Computed values

With HISS+SOC, we obtain for L10 VIr in P4/mmm, #123 a computed electronic band gap of 0.00 eV.